Computed values

Q: What does SevenNet-0+D3(BJ) (machine-learned potential) give for chalcostibite CuSbS2 (space group Pnma)?
A: The unit cell volume is 318.6 Å³, the number of formula units Z is 4 and the volume per atom is 19.92 Å³.

Q: What does DFT-r2SCAN give for NaSrP (space group F-43m)?
A: The unit cell volume is 348.8 Å³, the number of formula units Z is 4 and the volume per atom is 29.07 Å³.

Task: estimate the HSE12+SOC result for Sr2In2PAs (space group P-6m2).
Answer: unit cell volume 171.8 Å³ and number of atoms in the cell 6

Q: What does r²SCAN+D4 give for SiSe2 (space group C2221)?
A: The unit-cell volume is 672.6 Å³ and the number of formula units Z is 8.

Q: What does DFT-PBE give for B2 NiAl (space group Pm-3m)?
A: The volume of the unit cell (2 atoms) is 24.23 Å³.

Q: What does DFT-r2SCAN give for Sc5GaN6 (space group C2/m)?
A: The unit cell volume (24 atoms) is 268.2 Å³ and the volume per atom is 11.17 Å³.

Q: What does DFT-PBEsol give for CsSbF6 (space group Fm-3m)?
A: The conventional cell volume (32 atoms) is 911.0 Å³.

Task: estimate the DFT-r2SCAN result for PrPdGeSi (space group Cmcm).
Answer: unit cell volume (16 atoms) 319.7 Å³

Q: What does DFT-PBE give for RbLa(CO3)2 (space group Pmc2_1)?
A: The unit cell volume is 302.4 Å³ and the number of formula units Z is 2.

Task: estimate the DFT-PBEsol result for InGa2P3 (space group P6_3mc).
Answer: volume of the unit cell 261.7 Å³ and number of formula units Z 2

Task: estimate the PET-OMat-S (machine-learned potential) result for ordered In0.5Al0.5P0.5As0.5 (space group R3m).
Answer: conventional cell volume (hexagonal axes) 298.9 Å³ and number of atoms in the cell 12

Q: What does DFT-r2SCAN give for TiNiCo4 (space group F-43m) (remark: doubtful)?
A: The cell volume V (Z = 4) is 283.1 Å³.

Task: estimate the PET-OMAD-S (machine-learned potential) result for ordered Hf0.5Ti0.5O2 (space group P-42_1m).
Answer: conventional cell volume 136.0 Å³, number of atoms in the cell 12 and volume per atom 11.33 Å³

Q: What does DFT-PBE give for Er3Y5Mn2Pt2 (space group I-4m2)?
A: The cell volume (48 atoms) is 1229 Å³.

Q: What does DFT-PBEsol give for Pd2Ge (space group P6_3/mmc)?
A: The unit cell volume is 87.67 Å³ and the number of atoms in the cell is 6.

Task: estimate the DFT-r2SCAN result for Ru2AlGe (space group Fm-3m).
Answer: volume of the conventional unit cell (Z = 4) 212.3 Å³

Q: What does DFT-PBEsol give for ordered Ti0.5Zr0.5B (space group Amm2)?
A: The cell volume is 94.82 Å³, the number of atoms in the cell is 8 and the volume per atom is 11.85 Å³.

Q: What does DFT-r2SCAN give for K4BN2Cl (space group P2_1/c)?
A: The volume of the unit cell (32 atoms) is 757.1 Å³.

Task: estimate the DFT-PBEsol result for A-Gd2O3.
Answer: cell volume V (5 atoms) 69.26 Å³ and volume per atom 13.85 Å³

Task: estimate the PET-OMAD-S (machine-learned potential) result for HfTaB2 (space group P4/mmm).
Answer: cell volume V 50.92 Å³ and number of formula units Z 1

Q: What does DFT-PBEsol give for Pt2PdSi (space group Fmmm)?
A: The unit-cell volume is 456.7 Å³ and the number of atoms in the cell is 32.

Q: What does r²SCANh give for Rb4La4HfOsTa6O28 (space group Cm)?
A: The unit cell volume (88 atoms) is 1343 Å³.

Task: estimate the DFT-r2SCAN result for Ca3Al3SbSi2O14 (space group P321).
Answer: unit-cell volume (Z = 1) 273.9 Å³ and volume per atom 11.91 Å³

Q: What does r²SCAN+rVV10 give for GaV(P2O7)2 (space group P-1)?
A: The conventional cell volume (Z = 2) is 487.2 Å³.

Q: What does DFT (LDA) give for TiN?
A: The conventional cell volume (8 atoms) is 73.16 Å³ and the volume per atom is 9.145 Å³.

Task: estimate the DFT-r2SCAN result for PdNbO4 (space group I4/mcm).
Answer: unit cell volume 249.1 Å³, number of formula units Z 4 and volume per atom 10.38 Å³

Q: What does DFT-HSE06 give for RbAg3Se2 (space group C2/m)?
A: The volume of the unit cell (Z = 4) is 618.0 Å³.

Q: What does DFT-PBEsol give for SiGe (space group Pnnm)?
A: The unit cell volume is 169.9 Å³ and the number of formula units Z is 4.

Q: What does DFT-r2SCAN give for RbKAuP (space group Ama2)?
A: The unit cell volume (16 atoms) is 476.5 Å³.

Q: What does r²SCAN+U give for Cu3TiO4 (space group P2/m)?
A: The volume of the conventional unit cell (Z = 1) is 91.76 Å³ and the volume per atom is 11.47 Å³.

Task: estimate the r²SCAN+rVV10 result for PbSnGeTe3 (space group P3m1).
Answer: unit-cell volume (Z = 1) 184.9 Å³ and volume per atom 30.82 Å³

Q: What does RPBE give for AuCu3-type ScPd3?
A: The cell volume (Z = 1) is 66.02 Å³.